{"formula": "intermetallic Na3Hg2", "sg": "P42/mnm", "xc": "DFT-r2SCAN", "R at λ = 450 nm [%]": 39, "R at λ = 550 nm [%]": 73, "R at λ = 633 nm [%]": 76, "R at λ = 650 nm [%]": 76}
{"formula": "LiCrV(PO4)2(OH)2", "sg": "P1", "xc": "DFT-HSE06", "max abs(m) in Cr atomic spheres [μ_B]": 2.42, "max abs(m) in V atomic spheres [μ_B]": 0.82}